Simulation summary

- Mg2GeSe4 (Pnma), Se on Ge's site, in the growth that favours it most: r²SCAN with HSE06 band edges (remark: further charges may be stable) ΔE_f(q = +1) with the Fermi energy at the VBM 1.08 eV, ΔE_f(q = 0) with the Fermi energy at the VBM 1.75 eV, ΔE_f(q = -1) with the Fermi energy at the VBM 3.44 eV, ΔE_f(q = -2) with the Fermi energy at the VBM 5.43 eV
- Cd1 Mg2 Se4 Zn1 (I-42m), Mg monovacancy (VMg), defect formation energy minimized over growth conditions: r²SCAN+rVV10 with HSE06 band edges (remark: further charges may be stable) ΔE_f(q = +4) with the Fermi energy at the VBM 1.90 eV, ΔE_f(q = +3) with the Fermi energy at the VBM 1.34 eV, ΔE_f(q = +2) with the Fermi energy at the VBM 1.25 eV, ΔE_f(q = 0) with the Fermi energy at the VBM 2.42 eV, ΔE_f(q = -1) with the Fermi energy at the VBM 3.07 eV, ΔE_f(q = -2) with the Fermi energy at the VBM 4.62 eV
- ordoñezite (ZnSb₂O₆), antisite Zn on the Sb sublattice (ZnSb), defect formation energy minimized over growth conditions: r²SCAN with HSE06 band edges ΔE_f(q = -3) with the Fermi energy at the VBM 11.05 eV
- tetragonal BaO₂ (I4/mmm), N atom occupying an O lattice site (NO), at the chemical potentials of the host's decomposition phases: r²SCAN with HSE06 band edges ΔE_f(q = +1) with the Fermi energy at the VBM 0.90 eV, ΔE_f(q = 0) with the Fermi energy at the VBM 2.20 eV, ΔE_f(q = -1) with the Fermi energy at the VBM 4.88 eV
- cubic Y₂O₃ (Ia-3), P atom occupying an O lattice site (PO), defect formation energy minimized over growth conditions: r²SCAN with HSE06 band edges (remark: further charges may be stable) ΔE_f(q = +3) with the Fermi energy at the VBM -4.67 eV, ΔE_f(q = +2) with the Fermi energy at the VBM -1.91 eV, ΔE_f(q = +1) with the Fermi energy at the VBM 0.02 eV, ΔE_f(q = 0) with the Fermi energy at the VBM 3.61 eV, ΔE_f(q = -1) with the Fermi energy at the VBM 6.84 eV
- Cd2 P4 Si1 Sn1 (I-4), Sb atom occupying a Sn lattice site (SbSn), defect formation energy minimized over growth conditions: r²SCAN with HSE06 band edges ΔE_f(q = +1) with the Fermi energy at the VBM 0.04 eV, ΔE_f(q = 0) with the Fermi energy at the VBM 1.45 eV, ΔE_f(q = -1) with the Fermi energy at the VBM 3.17 eV
- tetragonal perovskite PbTiO₃, Bi atom occupying a Pb lattice site (BiPb), defect formation energy minimized over growth conditions: r²SCAN with HSE06 band edges (remark: further charges may be stable) ΔE_f(q = +1) with the Fermi energy at the VBM -1.78 eV, ΔE_f(q = 0) with the Fermi energy at the VBM 1.11 eV
- Ca5 P8 (C2/m), S atom occupying a P lattice site (SP), Wyckoff position 4i (0.28, 0, 0.74), at the chemical potential limit that most favours the defect: r²SCAN with HSE06 band edges ΔE_f(q = +1) with the Fermi energy at the VBM 0.12 eV, ΔE_f(q = -1) with the Fermi energy at the VBM 2.85 eV
- chalcopyrite ZnSiAs₂ (I-42d), P atom occupying a Si lattice site (PSi), defect formation energy minimized over growth conditions: r²SCAN with HSE06 band edges ΔE_f(q = +1) with the Fermi energy at the VBM 0.30 eV, ΔE_f(q = 0) with the Fermi energy at the VBM 1.53 eV, ΔE_f(q = -1) with the Fermi energy at the VBM 2.98 eV, ΔE_f(q = -2) with the Fermi energy at the VBM 4.98 eV, ΔE_f(q = -3) with the Fermi energy at the VBM 7.15 eV
- calcite-type ScBO3 (R-3c), Sc vacancy, in the growth that favours it most: r²SCAN with HSE06 band edges ΔE_f(q = +1) with the Fermi energy at the VBM 6.25 eV, ΔE_f(q = -2) with the Fermi energy at the VBM 9.97 eV, ΔE_f(q = -3) with the Fermi energy at the VBM 12.25 eV
- Hf3 Lu4 O12 (P-1), antisite Hf on the Lu sublattice (HfLu), Wyckoff position 2i (0.39, 0.7, 0.87), at the chemical potential limit that most favours the defect: r²SCAN with HSE06 band edges (remark: further charges may be stable) ΔE_f(q = +1) with the Fermi energy at the VBM -4.65 eV, ΔE_f(q = -1) with the Fermi energy at the VBM 6.06 eV
- Ag1 Ga1 O4 Zn2 (I-42m), F atom occupying an O lattice site (FO), at the chemical potentials of the host's decomposition phases: r²SCAN with HSE06 band edges ΔE_f(q = +1) with the Fermi energy at the VBM -0.34 eV, ΔE_f(q = 0) with the Fermi energy at the VBM 1.28 eV
- B3 O9 Rb1 Zn4 (P2/c), Li atom occupying a Zn lattice site (LiZn), Wyckoff position 4g (0.49, 0.15, 0.12), chemical potential limit giving the lowest defect formation energy: r²SCAN with HSE06 band edges (remark: further charges may be stable) ΔE_f(q = 0) with the Fermi energy at the VBM 1.02 eV, ΔE_f(q = -1) with the Fermi energy at the VBM 2.55 eV
- Y2MoO3(SeO3)3 (P-1), Zr on Y's site, site 2i at 0.2 0.18 0.17, in the growth that favours it most: r²SCAN with HSE06 band edges (remark: further charges may be stable) ΔE_f(q = +1) with the Fermi energy at the VBM -1.69 eV, ΔE_f(q = 0) with the Fermi energy at the VBM 1.51 eV
- polar orthorhombic HfO₂ (Pca2₁), Mn interstitial (Mnᵢ), defect formation energy minimized over growth conditions: r²SCAN with HSE06 band edges (remark: further charges may be stable) ΔE_f(q = +4) with the Fermi energy at the VBM -7.37 eV, ΔE_f(q = +3) with the Fermi energy at the VBM -5.45 eV, ΔE_f(q = +2) with the Fermi energy at the VBM -2.90 eV, ΔE_f(q = 0) with the Fermi energy at the VBM 4.91 eV, ΔE_f(q = -1) with the Fermi energy at the VBM 9.33 eV
- LaTaO4 (Cmc21), interstitial O, in the growth that favours it most: r²SCAN with HSE06 band edges (remark: further charges may be stable; The perfect crystal gains by a distortion that a defect or a carrier set off in the larger supercell, so it is probably unstable at 0 K, and these numbers are for the undistorted form) ΔE_f(q = 0) with the Fermi energy at the VBM 2.06 eV, ΔE_f(q = -1) with the Fermi energy at the VBM 4.44 eV, ΔE_f(q = -2) with the Fermi energy at the VBM 6.42 eV